formula & space group & method & result \\
\hline
monoclinic B3NPAs & Cm, monoclinic & r2SCAN & unit cell volume (Z = 2) 131.2 Å³; volume per atom 10.94 Å³ \\
monoclinic BaTiO3 & C2/c, monoclinic & r2SCAN+D3(BJ)-ATM & unit cell volume (Z = 8) 706.0 Å³; volume per atom 17.65 Å³ \\
trigonal Hf5ZrC2N4 & P-3m1, trigonal & PBE & unit cell volume 146.5 Å³; number of formula units Z 1 \\
Au2CuSn & R3m & HSE06 & unit cell volume (hexagonal axes) 229.6 Å³; number of atoms in the cell 12; volume per atom 19.13 Å³ \\
halite (NaCl) & - & PBEsol & unit cell volume 176.0 Å³; number of atoms in the cell 8 \\
orthorhombic Nb8Ge & Fmmm, orthorhombic & r2SCAN & unit cell volume 636.8 Å³; number of atoms in the cell 36; volume per atom 17.69 Å³ \\
CsMg6(BF4)F12 & C2/m & r2SCAN & unit cell volume 1329 Å³; number of atoms in the cell 96 \\
tetragonal SrGa4 & I4/mmm, tetragonal & r2SCAN & unit cell volume 209.4 Å³; number of atoms in the cell 10 \\